Computed values

| crystal | space group | method | Zn-site Vzz [×10²¹ V/m²] | EFG asymmetry parameter η at the Zn site | size of the Zn NMR quadrupolar coupling CQ [MHz] | highest pure quadrupole resonance frequency of zinc [MHz] | In-site Vzz [×10²¹ V/m²] | EFG asymmetry parameter η at the In site |
|---|---|---|---|---|---|---|---|---|
| Zn2In2Sn | P2/m | r²SCAN | 4.28 | 0.31 | 12.6 | 3.72 | -1.05 | 0.25 |